DFT results

* GaNi2Ca [P6_3/mmc, no. 194]: HSE06 electronic DOS in a window of about ±0.2 eV centered on the Fermi energy 0.469 states/eV per atom
* Er2TbTl3Te6 [C2/m, no. 12]: r²SCAN+rVV10 shifted to the HSE06 gap (remark: 4f levels left out) calculated absorption onset energy minus bandgap 1.42 eV, absorption threshold for vertical transitions at α = 10 μm⁻¹ 2.86 eV, linear absorption coefficient (direct transitions, 589 nm) 0.066 per μm, limiting efficiency of a 0.5-micrometre-thick solar cell based on the direct absorption spectrum 4.9 %